First-principles data

[r2SCAN+rVV10] (NO2)B2F7 (C2): unit cell volume (24 atoms) = 298.6 Å³, volume per atom = 12.44 Å³